SrZrPd₂ (P4/mmm) by r²SCAN => field gradient Vzz (Sr) -9.36 ×10²¹ V/m², field gradient's asymmetry (Sr) 0.00, quadrupole coupling size (Sr) 69.0 MHz, highest NQR line (Sr) 11.5 MHz, field gradient Vzz (Zr) 6.13 ×10²¹ V/m², field gradient's asymmetry (Zr) 0.00
K₂UZr₂Se₆ (C2/m) by r2SCAN+rVV10 => field gradient Vzz (K) -1.63 ×10²¹ V/m², field gradient's asymmetry (K) 0.15, quadrupole coupling size (K) 2.38 MHz, highest NQR line (K) 1.19 MHz, field gradient Vzz (Zr) -1.75 ×10²¹ V/m², field gradient's asymmetry (Zr) 0.06
La₂IrPt₃Al₄ (P4̄m2) by r²SCAN => field gradient Vzz (La) 5.04 ×10²¹ V/m², field gradient's asymmetry (La) 0.01, quadrupole coupling size (La) 25.1 MHz, highest NQR line (La) 5.37 MHz
NiPd₂Sn₄ (R3̄m) by r²SCAN => field gradient Vzz (Ni) -3.75 ×10²¹ V/m², field gradient's asymmetry (Ni) 0.00, quadrupole coupling size (Ni) 14.7 MHz, highest NQR line (Ni) 7.35 MHz, field gradient Vzz (Pd) -4.13 ×10²¹ V/m², field gradient's asymmetry (Pd) 0.00
Ag4S2F (Cmcm) by r²SCAN => field gradient Vzz (S) -6.13 ×10²¹ V/m², field gradient's asymmetry (S) 0.19, quadrupole coupling size (S) 10.3 MHz, highest NQR line (S) 5.17 MHz, field gradient Vzz (F) 2.12 ×10²¹ V/m², field gradient's asymmetry (F) 0.97
Y2MgSnO6 (R3) by r²SCAN => field gradient Vzz (Mg) 0.45 ×10²¹ V/m², field gradient's asymmetry (Mg) 0.00, quadrupole coupling size (Mg) 2.18 MHz, highest NQR line (Mg) 0.653 MHz, field gradient Vzz (Sn) 1.71 ×10²¹ V/m², field gradient's asymmetry (Sn) 0.00
MgNi₂P₂ (I4/mmm) by r²SCAN => field gradient Vzz (Mg) -0.39 ×10²¹ V/m², field gradient's asymmetry (Mg) 0.00, quadrupole coupling size (Mg) 1.86 MHz, highest NQR line (Mg) 0.557 MHz, field gradient Vzz (Ni) 0.76 ×10²¹ V/m², field gradient's asymmetry (Ni) 0.00
CsBiCd2Br8 (C2/m) by r2SCAN+rVV10 => field gradient Vzz (Cs) -7.20 ×10²¹ V/m², field gradient's asymmetry (Cs) 0.61, quadrupole coupling size (Cs) 0.597 MHz, highest NQR line (Cs) 0.123 MHz, field gradient Vzz (Bi) -2.87 ×10²¹ V/m², field gradient's asymmetry (Bi) 0.42
C8H24FeN2Se10Sn4 (I-4) by r2SCAN+rVV10 => field gradient Vzz (Fe) 17.3 ×10²¹ V/m², field gradient's asymmetry (Fe) 0.00, field gradient Vzz (Sn) -6.96 ×10²¹ V/m², field gradient's asymmetry (Sn) 0.29
LaSc2Zr (Pmmm) by r²SCAN => field gradient Vzz (La) 10.9 ×10²¹ V/m², field gradient's asymmetry (La) 0.09, quadrupole coupling size (La) 54.4 MHz, highest NQR line (La) 11.6 MHz, field gradient Vzz (Sc) -1.33 ×10²¹ V/m², field gradient's asymmetry (Sc) 0.28
TaNbPt2 (Cmmm) by r²SCAN => field gradient Vzz (Nb) -1.15 ×10²¹ V/m²
MnCo₂ (C2/m) by r²SCAN => field gradient Vzz (Mn) 1.07 ×10²¹ V/m², field gradient's asymmetry (Mn) 0.10, quadrupole coupling size (Mn) 8.56 MHz, highest NQR line (Mn) 2.56 MHz
LaAgTeS (R3̄m) by r2SCAN+rVV10 => field gradient Vzz (Te) 1.28 ×10²¹ V/m², field gradient's asymmetry (Te) 0.00, field gradient Vzz (S) -0.55 ×10²¹ V/m², field gradient's asymmetry (S) 0.00, quadrupole coupling size (S) 0.922 MHz, highest NQR line (S) 0.461 MHz
Y4RuIn2 (C2/m) by r²SCAN => field gradient Vzz (Ru) -11.5 ×10²¹ V/m², field gradient's asymmetry (Ru) 0.45, quadrupole coupling size (Ru) 128 MHz, highest NQR line (Ru) 36.9 MHz, field gradient Vzz (In) 11.0 ×10²¹ V/m², field gradient's asymmetry (In) 0.36
Ti₃PtN (R3̄c) by r²SCAN => field gradient Vzz (Ti) -6.51 ×10²¹ V/m², field gradient's asymmetry (Ti) 0.10, quadrupole coupling size (Ti) 38.9 MHz, highest NQR line (Ti) 8.32 MHz, field gradient Vzz (N) 0.12 ×10²¹ V/m², field gradient's asymmetry (N) 0.00
Sc₃HfCu₂ (P4mm) by r²SCAN => field gradient Vzz (Hf) 5.09 ×10²¹ V/m², field gradient's asymmetry (Hf) 0.00, quadrupole coupling size (Hf) 415 MHz, highest NQR line (Hf) 88.9 MHz